Calculated properties

When MnRe2FeB4 (space group Pm, #6) is calculated with AM05 (remark: another spin order may be lower), the magnetic moment is 3.51 μB/formula unit.
When Sc3Ti5N8 (space group R-3m) is calculated with DFT-r2SCAN, the magnetic moment is 0.00 μB/formula unit.
We ran DFT-r2SCAN on pyrochlore-type La2Zr2O7 and found that its magnetic moment is 0.00 μB/formula unit.
When calcite LuBO3 is calculated with DFT-r2SCAN, the magnetic moment is 0.00 μB/formula unit.
When defect chalcopyrite CdAl2Se4 is calculated with r2SCAN+rVV10, the magnetic moment is 0.00 μB/formula unit.
We ran DFT-r2SCAN on SrC4O4 (space group I4/mcm, #140) and found that its magnetic moment is 0.00 μB/formula unit.
When FeCo3Si4 (space group R3, #146) is calculated with DFT-r2SCAN, the magnetic moment is 0.00 μB/formula unit.
When V4CrN5 (space group I4/m, #87) is calculated with LAK (remark: another spin order may be lower), the magnetic moment is 3.59 μB/formula unit.